In$_2$SnTe$_2$ (C2/m) was studied in r2SCAN+rVV10, where its imaginary dielectric function ε$_2$ (interband only) at 0.5 eV equals 13, its imaginary dielectric function ε$_2$ (interband only) at 0.75 eV equals 18, its imaginary dielectric function ε$_2$ (interband only) at 1 eV equals 31, its imaginary dielectric function ε$_2$ (interband only) at 1.25 eV equals 36, its imaginary dielectric function ε$_2$ (interband only) at 1.5 eV equals 39 and its imaginary dielectric function ε$_2$ (interband only) at 2 eV equals 35.